Ca2AsF (space group Pmmn) by WC -> volume of the conventional unit cell 174.8 Å³, number of atoms in the cell 8, volume per atom 21.86 Å³
tetragonal Hf2Zr2TiN5 (space group I4mm, No. 107) by PBEsol -> volume of the conventional unit cell 224.4 Å³, number of formula units Z 2
rhombohedral BiAu3S3 (space group R3c, No. 161) by r²SCAN+D4 -> volume of the conventional unit cell (hexagonal axes) 954.7 Å³, number of atoms in the cell 42, volume per atom 22.73 Å³
trigonal MgZnSe2 (space group P3m1, No. 156) by PBE -> volume of the conventional unit cell 101.1 Å³, number of formula units Z 1
orthorhombic SrZnS2 (space group Pmn21, No. 31) by r2SCAN -> volume of the conventional unit cell (Z = 8) 760.0 Å³, volume per atom 23.75 Å³
ZrVW2N2 (space group Amm2) by r2SCAN -> volume of the conventional unit cell (Z = 2) 152.8 Å³
AgPd5Cd2 (space group I4/mmm) by SevenNet-l3i5 (machine-learned potential) -> volume of the conventional unit cell (16 atoms) 267.9 Å³
trigonal Cd6Te5Se (space group P31m, No. 157) by PBEsol -> volume of the conventional unit cell 397.1 Å³, number of atoms in the cell 12, volume per atom 33.10 Å³